First-principles data

When Sr₃RhIn₃Sn₂ intermetallic [P-62m, No. 189] is calculated with DFT (r2SCAN), the formation energy from the elements is -0.61 eV/atom. When spinel CoFe₂O₄ (start: r²SCAN+U) is calculated with spin-polarised G₀W₀@r2SCAN+U (with r2SCAN+U's spin-orbit coupling added), the separation between the conduction band edge and the lowest unoccupied d state (G0W0+SOC, r2SCAN+U starting point) is 0.00 eV. We ran r2SCAN with HSE06 band edges on H at an interstitial site in C [Fd-3m, No. 227] and found that its transition level ε(0/+1) measured from the VBM is 1.54 eV, its transition level ε(0/+1) measured down from the CBM is 3.76 eV, its transition level ε(-1/0) measured from the VBM is 3.94 eV and its transition level ε(-1/0) measured down from the CBM is 1.36 eV. We ran r2SCANh on SrGa₂O₃Se [P-31c, No. 163] and found that its theoretical minimum direct band gap is 4.05 eV, its theoretical band gap in the presence of spin-orbit coupling is 3.71 eV, its mass per unit volume is 4.95 g/cm^3 and its energy above the convex hull of competing phases is 38 meV per atom.